r²SCAN predicts that MgPt₇Sb₂ [I4/mmm, tetragonal] has a shear modulus G of 62.5 GPa, a Young's modulus of 168 GPa, a Poisson's ratio of 0.35, a theoretical density of 15.3 g/cc, an inverse volume compressibility of 182 GPa and an AU of 0.64.

r2SCAN+SOC predicts that holes in Li4P4O8N4H4·4H2O [P-1] (remark: The holes are so heavy that they may hop rather than move in bands, which the calculation assumes) has a Seebeck coefficient at 600 K and a carrier concentration of 1e+18 cm⁻³ of 750 μV K⁻¹, a Seebeck coefficient at 600 K and a carrier concentration of 1e+19 cm⁻³ of 552 μV K⁻¹, a Seebeck coefficient at 600 K and a carrier concentration of 1e+20 cm⁻³ of 352 μV K⁻¹ and a Seebeck coefficient at 600 K and a carrier concentration of 1e+21 cm⁻³ of 139 μV K⁻¹.

HSE06 gives Cu₃S₂ [R32, rhombohedral] a magnitude of the largest S magnetic moment within atomic spheres of 0.19 μB and a magnitude of the largest Cu magnetic moment within atomic spheres of 0.18 μB.

HISS predicts that SrCaZnBi₂ [Cmc2₁, orthorhombic] has an electron band mass of 0.07 mₑ.

r2SCAN+rVV10 with HSE06 band edges predicts that antisite germanium on the silicon sublattice in GeSiS₃ [P2₁/c, monoclinic] (in the growth regime where the defect forms most readily) has a defect formation energy E^f for a mid-gap Fermi level of 0.03 eV.

r2SCAN+rVV10 predicts that I41/amd HfSiO4(100) on I-42d AgInSe2(101) has a work of separation (WoS) of 0.444 J/m², a shortest distance across the interface of 2.22 angstrom and an interface dipole barrier of -0.0374 eV.

r2SCAN+SOC gives FePd₂Cu [I4/mmm, tetragonal] a Cu orbital magnetic moment (spin quantization axis along c) of 0.003 μB and a m_orb(Cu) for M ∥ a of 0.002 μB.

r2SCAN+rVV10 gives amorphous Zr54La46 oxynitride with 11% N (remark: a learned potential made the glass) a high-frequency dielectric constant ε∞ of 4.80 and a static dielectric constant of 27.2.

r²SCAN gives ZnNbF₆ [P1̄, triclinic] a hole mass 7° off [11̄0] of 6.1 mₑ, a hole mass 12° off [011] of 18 mₑ and a hole mass 19° off [111̄] of 49 mₑ.

MACE-MPA-0+D3(BJ) (machine-learned potential) gives CaZn₂TeO₆ [R3, rhombohedral] a lowest Γ-point phonon frequency excluding acoustic modes (imaginary reported as negative) of 90.75 cm^-1.

r2SCAN+rVV10 predicts that CoPt₂Te₆ [P3̄1m, trigonal] has a density of states at the Fermi energy including spin-orbit interaction of 0.21 per eV per atom.

r2SCAN+rVV10 gives Cu2Zn3S4 [P63/mmc] a net magnetization of 0.0 μB per atom.

r²SCAN gives the AlGaN₂(101̄0)/Li interface an energy per unit interface area of 0.25 J/m².

HSE06 predicts that Ti₅ZnAl₄ [P4/mmm, tetragonal] has a calculated VBM–CBM gap of 0.0 eV.

r2SCAN+SOC predicts that Te substituting for S in Ag2CuSbS4 [I-42m] (1 in 16) has an electronic DOS in a window of about ±0.4 eV centered on the Fermi energy of 0.165 states/eV per atom.

HSE06 predicts that Pb3S2Se [I4/mmm] has an E_f of -0.6 eV/atom.

r2SCAN+rVV10 gives MnAuInTe₃ [Cmcm, orthorhombic] a density of states at the Fermi energy including spin-orbit interaction of 0.32 per eV per atom.

HSE06 predicts that BaGdF5 [C2/c] has a calculated VBM–CBM gap of 9.3 eV.

r2SCAN+rVV10 with HSE06 band edges gives nickel incorporated on the lithium sublattice in LiTlS [P4/nmm, tetragonal] a no. of unpaired e⁻ (charge +2) of 3, a no. of unpaired e⁻ (charge +1) of 2, a no. of unpaired e⁻ (charge 0) of 1 and a no. of unpaired e⁻ (charge -1) of 0.00.

r2SCAN+rVV10 predicts that Fr3InAs2 [Ibam] has an energy above the hull (EAH) of 4 meV per atom, a theoretical density of 6.21 g/cc and a formation energy with SOC of -0.564 eV/atom.

HSE06 gives vanadium incorporated on the germanium sublattice in Ti₅Ge₃ [P6₃/mcm, hexagonal] (1/12 substitution) an electronic DOS in a window of about ±0.4 eV centered on the Fermi energy of 0.473 states/eV per atom.

r2SCAN+rVV10 with HSE06 band edges predicts that a CuCl(110)/GaP(110) junction (remark: not checked against measurements) has a VBO (CuCl relative to GaP) of -0.22 eV and a CBO (CuCl relative to GaP) of -0.06 eV.

r2SCAN+DMFT at 600 K with a fixed double counting predicts that Ni₁₁Sb [P4/nmm, tetragonal] (double counting: fixed, bands: r2scan, kelvin: 600) has a magnetic-ion contribution to the states at the poorer edge of the DMFT gap (0 if there is no gap or a wide band sets it) of 0.00 %.

LDA predicts that MgGa₂SiN₄ [I4̄2m, tetragonal] (+1.5% (001) biaxial strain) has a calculated direct gap Eg,dir of 3.010 eV.